MgCdS2 (space group Pmc21) by PET-OMat-S (machine-learned potential) -> cell volume 196.6 Å³, number of formula units Z 2
monoclinic F5LuZn (space group C2/c, #15) by r²SCAN -> cell volume 393.7 Å³, number of formula units Z 4
cubic B3H3K (space group Fm-3m, #225) by PBE -> cell volume 709.5 Å³, number of atoms in the cell 56
cubic AgBiS2 (space group Fd-3m, #227) by PBEsol -> cell volume 1365 Å³, number of formula units Z 16